Computed values

## Mn₃Pt₂Sn₂ (No. 122)
r2SCAN meta-GGA results
ρ: 10.49 g/cm³
energy above the convex hull of competing phases: -22 meV per atom
cohesive energy: 4.45 eV/atom
density of states at the Fermi level: 0.17 per eV per atom

## NiTa2Se5 (Cmcm)
r²SCAN+rVV10 results
ρ: 7.65 g/cm³
energy above the convex hull of competing phases: -25 meV per atom
cohesive energy: 5.22 eV/atom
density of states at the Fermi level: 0.183 per eV per atom

## Li₃Sc₂Nb₂C₃ (No. 164)
r2SCAN meta-GGA results
ρ: 3.37 g/cm³
cohesive energy: 5.32 eV/atom
density of states at the Fermi level: 0.33 per eV per atom

## La₂MoO₆ (No. 142)
r2SCAN meta-GGA results
ρ: 5.78 g/cm³
energy above the convex hull of competing phases: -56 meV per atom
cohesive energy: 6.57 eV/atom

## Gd₂Re₂Ge₂C (No. 12)
r2SCAN meta-GGA results
ρ: 11.18 g/cm³
energy above the convex hull of competing phases: 2 meV per atom
cohesive energy: 6.06 eV/atom
density of states at the Fermi level: 0.46 per eV per atom

## PbBiSbO₆ (No. 149)
r²SCAN+rVV10 results
ρ: 8.28 g/cm³
energy above the convex hull of competing phases: 52 meV per atom
cohesive energy: 4.19 eV/atom

## CsHg₄As₃ (No. 123)
r2SCAN meta-GGA results
ρ: 8.48 g/cm³
energy above the convex hull of competing phases: 186 meV per atom
cohesive energy: 1.43 eV/atom
density of states at the Fermi level: 0.27 per eV per atom

## KBiTi₂O₆ (No. 99)
DFT (PBEsol) results
ρ: 5.89 g/cm³
experiment: K0.5Bi0.5TiO3 (alloy, tetragonal, P4mm): density 5.77 g/cm³ (ceramic, 298 K, X-ray density, powder XRD Rietveld)

## t-Na₃SbS₄
DFT (PBE) results
ρ: 2.75 g/cm³
energy above the convex hull of competing phases: 4 meV per atom
cohesive energy: 3.05 eV/atom

## TaW₅B₂H (No. 8), spin polarisation off
r2SCAN meta-GGA results
ρ: 17.08 g/cm³
cohesive energy: 7.14 eV/atom
density of states at the Fermi level: 0.36 per eV per atom

## GdPd₂Au₂ (No. 12)
r2SCAN meta-GGA results
ρ: 13.82 g/cm³
cohesive energy: 4.44 eV/atom
density of states at the Fermi level: 0.42 per eV per atom

## RhSn4 (R-3m)
r2SCAN meta-GGA results
ρ: 7.89 g/cm³
cohesive energy: 3.89 eV/atom
density of states at the Fermi level: 0.36 per eV per atom